Simulation summary

1. CsTeF5 [Pbcm]: r²SCAN+rVV10 total magnetic moment 0.00 μB/formula unit
2. YZrCo2 intermetallic [P4/mmm]: r²SCAN (remark: other calculations of this phase find no net moment) net magnetisation per formula unit 1.34 μB